DFT results

Calculations on a film of GaSb(110) on ZnSnSb2(110) with r2SCAN+rVV10 with HSE06 band edges yield an Ev(GaSb) - Ev(ZnSnSb2) of -0.0591 eV and an Ec(GaSb) - Ec(ZnSnSb2) of 0.193 eV. With r2SCAN+rVV10 with HSE06 band edges, we obtain for a film of InP(110) on LiAlGe(110) an Ev(InP) - Ev(LiAlGe) of -1.28 eV and an Ec(InP) - Ec(LiAlGe) of -0.220 eV. With r2SCAN+rVV10 with HSE06 band edges, we obtain for I41/amd LuVO4(100) on Fm-3m GeTe(111) an Ev(LuVO4) - Ev(GeTe) of -4.27 eV and an Ec(LuVO4) - Ec(GeTe) of -0.13 eV. Calculations on Ia-3 Gd2O3(110) on P-43m Cu3TaTe4(110) with r2SCAN+rVV10 with HSE06 band edges (remark: 4f levels left out) yield an Ev(Gd2O3) - Ev(Cu3TaTe4) of -1.93 eV and an Ec(Gd2O3) - Ec(Cu3TaTe4) of 1.83 eV. Calculations on 4H SiC(11-20) on Pnma Sr2Sn(100) with r2SCAN+rVV10 with HSE06 band edges yield an Ev(SiC) - Ev(Sr2Sn) of -1.91 eV and an Ec(SiC) - Ec(Sr2Sn) of 0.706 eV. With r2SCAN+rVV10 with HSE06 band edges, we obtain for Pm-3m SrTiO3(110) on R3m BaTiO3(11-20) an Ev(SrTiO3) - Ev(BaTiO3) of 0.04 eV and an Ec(SrTiO3) - Ec(BaTiO3) of -0.29 eV. Experiment gives the interface of SrTiO3 with BaTiO3 a valence band offset of 0 eV (in size). Calculations on I41/amd LuPO4(100) on P63/mmc WSe2(0001) with r2SCAN+rVV10 with HSE06 band edges yield an Ev(LuPO4) - Ev(WSe2) of -3.77 eV and an Ec(LuPO4) - Ec(WSe2) of 3.10 eV. With r2SCAN+rVV10 with HSE06 band edges, we obtain for a film of InGaO3(0001) on Ge(111), fit 2 an Ev(InGaO3) - Ev(Ge) of -3.39 eV and an Ec(InGaO3) - Ec(Ge) of -0.765 eV. Calculations on Pna21 MgGeN2(010) on Pnna BiNbO4(010) with r2SCAN+rVV10 with HSE06 band edges yield an Ev(MgGeN2) - Ev(BiNbO4) of 1.21 eV and an Ec(MgGeN2) - Ec(BiNbO4) of 1.23 eV. With r2SCAN+rVV10 with HSE06 band edges, we obtain for a film of SiO2(100) (I-42d) on KTbS2(10-14) (remark: 4f levels left out) an Ev(SiO2) - Ev(KTbS2) of -2.36 eV and an Ec(SiO2) - Ec(KTbS2) of 2.33 eV. Calculations on a film of CoF2(101) on rhombohedral MoS2(0001) with r2SCAN+rVV10 with HSE06 band edges yield an Ev(CoF2) - Ev(MoS2) of -1.47 eV and an Ec(CoF2) - Ec(MoS2) of 2.09 eV. With r2SCAN+rVV10 with HSE06 band edges, we obtain for a film of cubic ZrO2(111) on Sb2Te3(0001) an Ev(ZrO2) - Ev(Sb2Te3) of -2.70 eV and an Ec(ZrO2) - Ec(Sb2Te3) of 2.09 eV.